Calculated properties

Q: What does DFT-HSE06 give for Ca$_{2}$AlRhO$_{5}$ (Cmc2$_{1}$, no. 36)?
A: The electronic contribution to the dielectric constant is 4.21, the index of refraction (n) is 2.05, the refractive index anisotropy (Δn) is 0.266, the sub-bandgap reflectance is 0.119 and the high-frequency polarizability α$_{∞}$ is 12.6 Å³ per formula unit.

Task: estimate the DFT-r2SCAN result for CaB$_{2}$O$_{4}$ (Pbcn, no. 60).
Answer: electronic contribution to the dielectric constant 2.73, ionic contribution to the dielectric constant 4.58, index of refraction (n) 1.65, refractive index anisotropy (Δn) 0.128, sub-bandgap reflectance 0.060 and high-frequency polarizability α$_{∞}$ 6.71 Å³ per formula unit

Task: estimate the DFT-HSE06 result for Na$_{4}$Cd$_{2}$Si$_{3}$O$_{10}$ (C2/c, no. 15).
Answer: electronic contribution to the dielectric constant 2.61, index of refraction (n) 1.62, refractive index anisotropy (Δn) 0.022, sub-bandgap reflectance 0.055 and high-frequency polarizability α$_{∞}$ 20.9 Å³ per formula unit

Task: estimate the DFT-HSE06 result for BaAu$_{2}$GeSe$_{4}$ (I222, no. 23).
Answer: electronic contribution to the dielectric constant 6.87, index of refraction (n) 2.62, refractive index anisotropy (Δn) 0.316, sub-bandgap reflectance 0.200 and high-frequency polarizability α$_{∞}$ 34.8 Å³ per formula unit